compound & space group & functional & remark & result \\
\hline
HfTiPd$_{2}$W$_{2}$ & Imm2 & rev-vdW-DF2 & - & unit cell volume 203.2 Å³; number of atoms in the cell 12 \\
PbBi2 & P-3m1 & r2SCAN+rVV10 & - & unit cell volume (Z = 1) 100.3 Å³; volume per atom 33.44 Å³ \\
RbCrTe$_{2}$O$_{8}$ & P-3 & vdW-DF2 & doubtful: it relaxed to a cell whose proportions differ from the given one's by over 8% & unit cell volume (Z = 1) 211.2 Å³; volume per atom 17.60 Å³ \\
HfAl$_{2}$Mn$_{3}$ & P4/mmm & PET-OMat-S (machine-learned potential) & doubtful: it relaxed to a cell whose proportions differ from the given one's by over 8% & unit cell volume 84.15 Å³; number of atoms in the cell 6 \\